Calculated properties

HSE06 run on Ca₂SrTe₃ in P3̄m1 finished: theoretical minimum direct band gap = 3.35 eV, theoretical electronic band gap E_g with SOC included = 2.01 eV, theoretical minimum vertical band gap in the presence of SOC = 3.13 eV